| Crystal | Space group | Case | Functional | Remark | Result |
|---|---|---|---|---|---|
| Ba4Ti3O10 | Fmm2 | C on O's site, site 8d at 0.24 0 0.27 | r²SCAN with HSE06 band edges | further charges may be stable | emission FWHM at 300 K for hole capture in charge state 0 0.70 eV |
| Ca2BiF | P21/c | Bi on F's site | r²SCAN+rVV10 with HSE06 band edges | - | emission FWHM at 300 K for hole capture in charge state -1 0.37 eV |
| CsYCdSe3 | Cmcm | Y vacancy | r²SCAN+rVV10 with HSE06 band edges | further charges may be stable | luminescence band width at 300 K for capture of an electron by the defect with charge -2 0.46 eV |
| α-silicon nitride | P31c | Si-on-N antisite defect, site 2a at 0 0 0.29 | r²SCAN with HSE06 band edges | further charges may be stable | emission FWHM at 300 K for hole capture in charge state -1 0.63 eV |
| monoclinic InSbSe | Pm | substitutional F impurity at the Se site, site 1b at 0.08 0.5 0.81 | r²SCAN+rVV10 with HSE06 band edges | - | emission FWHM at 300 K for hole capture in charge state -1 0.32 eV |
| hexagonal Bi₂Si₃O₉ | P6₃/m | substitutional N impurity at the O site, site 12i at 0.08 0.66 0.61 | r²SCAN with HSE06 band edges | - | luminescence band width at 300 K for capture of an electron by the defect with charge 0 0.75 eV |
| tetragonal scheelite bismuth vanadate | - | Bi-on-vanadium antisite defect | r²SCAN with HSE06 band edges | further charges may be stable | emission FWHM at 300 K for hole capture in charge state -1 0.56 eV |
| rhombohedral GaAlO₃ | R32 | substitutional Mg impurity at the Ga site | DD-RSH-CAM | further charges may be stable | luminescence band width at 300 K for capture of an electron by the defect with charge 0 0.85 eV |